DFT results

compound  space group  method  remark  net magnetic moment [μB/formula unit]
tetragonal Ta₂TiO₆  P4₂/mnm  PBE  -  0.00
orthorhombic Bi₂SrBaCs₂  Pmn2₁  r²SCAN+rVV10  -  0.00
cubic Bi₃Sr₄  I-43d  PBEsol  -  0.00
tetragonal Cr₂VO₆  P4₂/mnm  PBE+U  -  5.00
orthorhombic ZrBaF₆  Cmcm  PBE  -  0.00
rhombohedral YInB₂O₆  R-3  r²SCAN+rVV10  -  0.00
monoclinic V₉S₁₆  C2/m  r2SCAN  the magnetic order is undecided  13.0
monoclinic CrAgSrTe₃  P2₁/m  PBEsol+SOC  other calculations of this phase find no net moment  3.02